Computed values

Compound, Space group, Functional, Result
NiAs-type nickel(II) sulfide, -, LDA, conventional cell volume (Z = 2) 49.36 Å³; volume per atom 12.34 Å³
HfZrRuNi, "P4mm, no. 99", PBEsol, conventional cell volume 64.79 Å³; number of atoms in the cell 4; volume per atom 16.20 Å³
LiAlSe2 (lithium aluminum selenide), "I-42d, no. 122", mBEEF, conventional cell volume 368.2 Å³; number of atoms in the cell 16; volume per atom 23.01 Å³
Cs10CrAs14O4I2, "P1, no. 1", r²SCAN+rVV10, conventional cell volume 1113 Å³; number of formula units Z 1; volume per atom 35.89 Å³
Bi2O2(SO3), "Pc, no. 7", r²SCAN, conventional cell volume (Z = 4) 512.6 Å³
ordered GeTe0.5S0.5, "P2_1/m, no. 11", HSE06, conventional cell volume 197.9 Å³; number of atoms in the cell 8; volume per atom 24.74 Å³
Al2TaNbO8, "Immm, no. 71", PBE, conventional cell volume 253.5 Å³; number of formula units Z 2
B2 YAu, "Pm-3m, no. 221", LDA, conventional cell volume 43.42 Å³; number of formula units Z 1; volume per atom 21.71 Å³
Mg2ScOsO6, "C2/m, no. 12", r²SCAN, conventional cell volume (Z = 2) 230.0 Å³; volume per atom 11.50 Å³
Ti2SiGe3, "C2, no. 5", LDA, conventional cell volume 176.8 Å³; number of formula units Z 2
LiO2 (lithium superoxide), "Fm-3m, no. 225", PBEsol, conventional cell volume (12 atoms) 94.35 Å³; volume per atom 7.862 Å³
PNH3F5, "P2_1/c, no. 14", r²SCAN+rVV10, conventional cell volume 350.8 Å³; number of atoms in the cell 40; volume per atom 8.770 Å³
Ga2HfTe4, "P6_3/mmc, no. 194", r²SCAN, conventional cell volume 449.3 Å³; number of formula units Z 2
Mg2CaHgSe4, "R3m, no. 160", PBE, conventional cell volume (hexagonal axes) 558.7 Å³; number of atoms in the cell 24
cubic titanium tetrabromide, -, r²SCAN0, conventional cell volume (Z = 8) 1519 Å³; volume per atom 37.97 Å³
Ta3HfO8, "Pmmm, no. 47", SevenNet-0 (machine-learned potential), conventional cell volume 146.9 Å³; number of formula units Z 1